First-principles data

We ran MACE-MPA-0+D3(BJ) (machine-learned potential) on TiVO4 [P21/m] and found that its conventional cell volume (Z = 2) is 196.4 Å³.